DFT results

1. tetragonal Pt-Rh-Sn compound Pt₂RhSn [P4/mmm]: r²SCAN atomic volume 15.8 Å³ per atom
2. tetragonal La-Y-Mg compound La₂YMg₅ [I4/mmm]: r²SCAN ρλ along the worst axis 28.3 ×10⁻¹⁶ Ω m², degree of transport spin polarisation -5 %
3. orthorhombic Ti-Mo-Cr compound TiMo₂Cr₂ [Cmcm]: r²SCAN Ti local moment -0.27 μ_B
4. rhombohedral B₂CoGeO₆ [R3̄]: r2SCAN+U theoretical Eg^dir 3.82 eV
5. triclinic P₄Pr₃Rb₃S₁₆ [P1̄], Pr vacancy (VPr), on the 2i (0.25, 0.47, 1.0) site: HSE (remark: 4f levels left out) (1+/1-) charge transition level above the VBM 1.15 eV, (1+/1-) charge transition level below the CBM 2.12 eV, (1-/3-) charge transition level above the VBM 1.94 eV, (1-/3-) charge transition level below the CBM 1.33 eV
6. orthorhombic magnesium rhodium silicide (Mg₅Rh₆Si) [Cmmm]: r²SCAN theoretical energy band gap 0.00 eV
7. Ba2Bi2O5 [P21/c]: MACE-MPA-0+D3(BJ) (machine-learned potential) lowest q = 0 optical phonon frequency ν_opt (minus sign if imaginary) 43.49 cm⁻¹
8. tetragonal Ba₂Cr₂LaO₈Ta [P4/mmm]: r2SCAN + SOC orbital magnetic moment of chromium with spins along c -0.026 μ_B